Hf1 Mo1 N4 Zr2 (space group Cm)
functional: MACE-MPA-0 (machine-learned potential)
cell volume: 190.0 Å³
number of formula units Z: 2